crystal & symmetry & case & functional & remark & result \\
\hline
Pd3CdO4 & Pm-3n & CB electrons & r2SCAN + SOC & The undoped crystal's own electrons and holes change the coefficient by 10 μV/K or more up to 10²¹ per cm³ at 300 K, up to 10²¹ at 600 K and up to 10²¹ at 900 K, and the second set's often at heavier doping and lower temperature too. Those values, of which some even have their sign reversed, hang on the overlap, and on giving electrons and holes the same relaxation time. r2SCAN can close a real gap & Seebeck coefficient at 600 K (doping 1e+18 per cm³) 17 μV/K; Seebeck coefficient at 600 K (doping 1e+19 per cm³) 16 μV/K; Seebeck coefficient at 600 K (doping 1e+20 per cm³) 5 μV/K; Seebeck coefficient at 600 K (doping 1e+21 per cm³) -56 μV/K \\
orthorhombic silicon diselenide & Ibam & CB electrons & r2SCAN + SOC & - & Seebeck coefficient at 600 K (doping 1e+18 per cm³) -548 μV/K; Seebeck coefficient at 600 K (doping 1e+19 per cm³) -351 μV/K; Seebeck coefficient at 600 K (doping 1e+20 per cm³) -168 μV/K; Seebeck coefficient at 600 K (doping 1e+21 per cm³) -59 μV/K \\
Ba4Se3S & R-3m & holes & r2SCAN + SOC & - & Seebeck coefficient at 600 K (doping 1e+18 per cm³) 665 μV/K; Seebeck coefficient at 600 K (doping 1e+19 per cm³) 468 μV/K; Seebeck coefficient at 600 K (doping 1e+20 per cm³) 278 μV/K; Seebeck coefficient at 600 K (doping 1e+21 per cm³) 126 μV/K \\
paralstonite barium calcium carbonate & - & holes in the valence band & HSE06 + SOC & - & Seebeck coefficient at 600 K (doping 1e+18 per cm³) 756 μV/K; Seebeck coefficient at 600 K (doping 1e+19 per cm³) 558 μV/K; Seebeck coefficient at 600 K (doping 1e+20 per cm³) 360 μV/K; Seebeck coefficient at 600 K (doping 1e+21 per cm³) 161 μV/K \\
rubidium tetrafluoroaluminate & P4/mmm & CB electrons & r2SCAN + SOC & - & Seebeck coefficient at 600 K (doping 1e+18 per cm³) -496 μV/K; Seebeck coefficient at 600 K (doping 1e+19 per cm³) -300 μV/K; Seebeck coefficient at 600 K (doping 1e+20 per cm³) -126 μV/K \\
Cd2HgTe3 & Cmc21 & holes in the valence band & r2SCAN + SOC & The undoped crystal's own electrons and holes change the coefficient by 10 μV/K or more up to 10¹⁸ per cm³ at 600 K and up to 10¹⁹ at 900 K, and the second set's often at heavier doping and lower temperature too. Those values, of which some even have their sign reversed, hang on the gap, and on giving electrons and holes the same relaxation time. r2SCAN usually makes a gap too narrow. HSE06 gives these bands a gap of 0.76 eV & Seebeck coefficient at 600 K (doping 1e+18 per cm³) 470 μV/K; Seebeck coefficient at 600 K (doping 1e+19 per cm³) 356 μV/K; Seebeck coefficient at 600 K (doping 1e+20 per cm³) 178 μV/K; Seebeck coefficient at 600 K (doping 1e+21 per cm³) 54 μV/K \\
ZnCl2 & P42/nmc & electrons & r2SCAN + SOC & - & Seebeck coefficient at 600 K (doping 1e+18 per cm³) -463 μV/K; Seebeck coefficient at 600 K (doping 1e+19 per cm³) -269 μV/K; Seebeck coefficient at 600 K (doping 1e+20 per cm³) -104 μV/K \\
Al6Ge5 & R-3c & holes in the valence band & HSE06 + SOC & - & Seebeck coefficient at 600 K (doping 1e+18 per cm³) 533 μV/K; Seebeck coefficient at 600 K (doping 1e+19 per cm³) 344 μV/K; Seebeck coefficient at 600 K (doping 1e+20 per cm³) 182 μV/K; Seebeck coefficient at 600 K (doping 1e+21 per cm³) 105 μV/K \\